According to DFT (r2SCAN), intermetallic Nb4Zn in No. 12 has an imaginary part of the dielectric constant due to interband transitions at 0.5 eV of 137, an imaginary part of the dielectric constant due to interband transitions at 0.75 eV of 82, an imaginary part of the dielectric constant due to interband transitions at 1 eV of 55, an imaginary part of the dielectric constant due to interband transitions at 1.25 eV of 41, an imaginary part of the dielectric constant due to interband transitions at 1.5 eV of 36 and an imaginary part of the dielectric constant due to interband transitions at 2 eV of 25.
According to DFT (r2SCAN), intermetallic Y3Ni4In7 in No. 12 has an imaginary part of the dielectric constant due to interband transitions at 0.5 eV of 84, an imaginary part of the dielectric constant due to interband transitions at 0.75 eV of 61, an imaginary part of the dielectric constant due to interband transitions at 1 eV of 41, an imaginary part of the dielectric constant due to interband transitions at 1.25 eV of 32, an imaginary part of the dielectric constant due to interband transitions at 1.5 eV of 27 and an imaginary part of the dielectric constant due to interband transitions at 2 eV of 14.
At the DFT (r2SCAN) level, Y5Ge6 (yttrium germanide) in No. 65 shows an imaginary part of the dielectric constant due to interband transitions at 3 eV of 16 and an imaginary part of the dielectric constant due to interband transitions at 5 eV of 8.7.
According to DFT (r2SCAN), intermetallic Ca2Mg3Pd in No. 166 has an imaginary part of the dielectric constant due to interband transitions at 0.5 eV of 74, an imaginary part of the dielectric constant due to interband transitions at 0.75 eV of 52, an imaginary part of the dielectric constant due to interband transitions at 1 eV of 22, an imaginary part of the dielectric constant due to interband transitions at 1.25 eV of 18, an imaginary part of the dielectric constant due to interband transitions at 1.5 eV of 12 and an imaginary part of the dielectric constant due to interband transitions at 2 eV of 5.8.
At the DFT (r2SCAN) level, Ta2V3Si in P63/mmc shows an imaginary part of the dielectric constant due to interband transitions at 0.5 eV of 95, an imaginary part of the dielectric constant due to interband transitions at 0.75 eV of 47, an imaginary part of the dielectric constant due to interband transitions at 1 eV of 35, an imaginary part of the dielectric constant due to interband transitions at 1.25 eV of 39, an imaginary part of the dielectric constant due to interband transitions at 1.5 eV of 35 and an imaginary part of the dielectric constant due to interband transitions at 2 eV of 28.
According to DFT (r2SCAN), Ti3CrIn2C2 (titanium chromium indium carbide) in No. 156 has an imaginary part of the dielectric constant due to interband transitions at 0.5 eV of 27, an imaginary part of the dielectric constant due to interband transitions at 0.75 eV of 28, an imaginary part of the dielectric constant due to interband transitions at 1 eV of 29, an imaginary part of the dielectric constant due to interband transitions at 1.25 eV of 22, an imaginary part of the dielectric constant due to interband transitions at 1.5 eV of 24 and an imaginary part of the dielectric constant due to interband transitions at 2 eV of 22.
According to DFT (r2SCAN), intermetallic Ni3Ir2 in No. 166 has an imaginary part of the dielectric constant due to interband transitions at 0.5 eV of 103, an imaginary part of the dielectric constant due to interband transitions at 0.75 eV of 72, an imaginary part of the dielectric constant due to interband transitions at 1 eV of 49, an imaginary part of the dielectric constant due to interband transitions at 1.25 eV of 45, an imaginary part of the dielectric constant due to interband transitions at 1.5 eV of 40 and an imaginary part of the dielectric constant due to interband transitions at 2 eV of 28.
At the DFT (r2SCAN) level, intermetallic Ca3Ni7Sn2 in No. 166 shows an imaginary part of the dielectric constant due to interband transitions at 3 eV of 8.8 and an imaginary part of the dielectric constant due to interband transitions at 5 eV of 5.5.
According to DFT (r2SCAN), intermetallic Y2Cu3Ga in No. 69 has an imaginary part of the dielectric constant due to interband transitions at 3 eV of 6.1 and an imaginary part of the dielectric constant due to interband transitions at 5 eV of 6.9.
At the DFT (r2SCAN) level, intermetallic Cu3Au in No. 194 shows an imaginary part of the dielectric constant due to interband transitions at 3 eV of 7.7 and an imaginary part of the dielectric constant due to interband transitions at 5 eV of 4.7.
According to DFT (r2SCAN), intermetallic Mg3In5Ga3 in No. 189 has an imaginary part of the dielectric constant due to interband transitions at 3 eV of 6.4 and an imaginary part of the dielectric constant due to interband transitions at 5 eV of 2.0.
At the DFT (r2SCAN) level, IrPtSn2 in Pmma shows an imaginary part of the dielectric constant due to interband transitions at 3 eV of 8.9 and an imaginary part of the dielectric constant due to interband transitions at 5 eV of 11.
At the DFT (r2SCAN) level, CaHf2ZrN4 (calcium hafnium zirconium nitride) in No. 74 shows an imaginary part of the dielectric constant due to interband transitions at 0.5 eV of 22, an imaginary part of the dielectric constant due to interband transitions at 0.75 eV of 7.2, an imaginary part of the dielectric constant due to interband transitions at 1 eV of 4.8, an imaginary part of the dielectric constant due to interband transitions at 1.25 eV of 2.4, an imaginary part of the dielectric constant due to interband transitions at 1.5 eV of 1.6 and an imaginary part of the dielectric constant due to interband transitions at 2 eV of 2.2.
At the DFT (r2SCAN) level, Sc2MgAl in P4/mmm shows an imaginary part of the dielectric constant due to interband transitions at 3 eV of 11 and an imaginary part of the dielectric constant due to interband transitions at 5 eV of 8.6.
According to DFT (r2SCAN), SmNi2Si2 (samarium nickel silicide) in No. 139 has an imaginary part of the dielectric constant due to interband transitions at 0.5 eV of 57, an imaginary part of the dielectric constant due to interband transitions at 0.75 eV of 36, an imaginary part of the dielectric constant due to interband transitions at 1 eV of 19, an imaginary part of the dielectric constant due to interband transitions at 1.25 eV of 14, an imaginary part of the dielectric constant due to interband transitions at 1.5 eV of 12 and an imaginary part of the dielectric constant due to interband transitions at 2 eV of 9.1.
According to DFT (r2SCAN), intermetallic Fe3Ni in No. 123 has an imaginary part of the dielectric constant due to interband transitions at 3 eV of 14 and an imaginary part of the dielectric constant due to interband transitions at 5 eV of 5.9.
According to DFT (r2SCAN), intermetallic Pd2Pt8Cu in No. 12 has an imaginary part of the dielectric constant due to interband transitions at 0.5 eV of 203, an imaginary part of the dielectric constant due to interband transitions at 0.75 eV of 102, an imaginary part of the dielectric constant due to interband transitions at 1 eV of 62, an imaginary part of the dielectric constant due to interband transitions at 1.25 eV of 43, an imaginary part of the dielectric constant due to interband transitions at 1.5 eV of 32 and an imaginary part of the dielectric constant due to interband transitions at 2 eV of 21.
At the DFT (r2SCAN) level, PdSnP (palladium tin phosphide) in No. 14 shows an imaginary part of the dielectric constant due to interband transitions at 0.5 eV of 30, an imaginary part of the dielectric constant due to interband transitions at 0.75 eV of 33, an imaginary part of the dielectric constant due to interband transitions at 1 eV of 28, an imaginary part of the dielectric constant due to interband transitions at 1.25 eV of 23, an imaginary part of the dielectric constant due to interband transitions at 1.5 eV of 24 and an imaginary part of the dielectric constant due to interband transitions at 2 eV of 27.
According to DFT (r2SCAN), HfTiPdCu in P4mm has an imaginary part of the dielectric constant due to interband transitions at 3 eV of 13 and an imaginary part of the dielectric constant due to interband transitions at 5 eV of 9.0.
At the DFT (r2SCAN) level, intermetallic CaMg9Au2 in No. 141 shows an imaginary part of the dielectric constant due to interband transitions at 3 eV of 6.1 and an imaginary part of the dielectric constant due to interband transitions at 5 eV of 2.2.
At the r2SCAN+rVV10 level, In2Se (indium selenide) in No. 194 shows an imaginary part of the dielectric constant due to interband transitions at 3 eV of 15 and an imaginary part of the dielectric constant due to interband transitions at 5 eV of 7.8.
At the r2SCAN+rVV10 level, As2SbY3 in No. 71 shows an imaginary part of the dielectric constant due to interband transitions at 0.5 eV of 2.8, an imaginary part of the dielectric constant due to interband transitions at 0.75 eV of 2.3, an imaginary part of the dielectric constant due to interband transitions at 1 eV of 6.3, an imaginary part of the dielectric constant due to interband transitions at 1.25 eV of 12, an imaginary part of the dielectric constant due to interband transitions at 1.5 eV of 13 and an imaginary part of the dielectric constant due to interband transitions at 2 eV of 10.
According to DFT (r2SCAN), intermetallic La3Mg7Rh4 in No. 12 has an imaginary part of the dielectric constant due to interband transitions at 0.5 eV of 87, an imaginary part of the dielectric constant due to interband transitions at 0.75 eV of 59, an imaginary part of the dielectric constant due to interband transitions at 1 eV of 39, an imaginary part of the dielectric constant due to interband transitions at 1.25 eV of 30, an imaginary part of the dielectric constant due to interband transitions at 1.5 eV of 24 and an imaginary part of the dielectric constant due to interband transitions at 2 eV of 18.
According to DFT (r2SCAN), intermetallic Ca2CuSn2 in No. 12 has an imaginary part of the dielectric constant due to interband transitions at 3 eV of 13 and an imaginary part of the dielectric constant due to interband transitions at 5 eV of 6.2.